Sc<sub>2</sub>AgC (R-3m)
functional: DFT (r2SCAN)
average interband ε₂ between 800 and 2500 nm: 17

ZrTi3N4 (Pm-3m)
functional: DFT (r2SCAN)
average interband ε₂ between 800 and 2500 nm: 5.1

SrZn<sub>5</sub> (Cmcm)
functional: DFT (r2SCAN)
average interband ε₂ between 800 and 2500 nm: 33

Ta<sub>2</sub>NbGe<sub>6</sub> (C222)
functional: DFT (r2SCAN)
average interband ε₂ between 800 and 2500 nm: 27

Cu3Ag (C2/m)
functional: DFT (r2SCAN)
average interband ε₂ between 800 and 2500 nm: 3.6

Sr<sub>3</sub>AuAl<sub>3</sub>Ge<sub>2</sub> (P-62m)
functional: DFT (r2SCAN)
average interband ε₂ between 800 and 2500 nm: 22

Sc<sub>2</sub>CuAu<sub>3</sub> (P4mm)
functional: DFT (r2SCAN)
average interband ε₂ between 800 and 2500 nm: 11

Zr<sub>5</sub>Ir<sub>6</sub>Zn (Immm)
functional: DFT (r2SCAN)
average interband ε₂ between 800 and 2500 nm: 32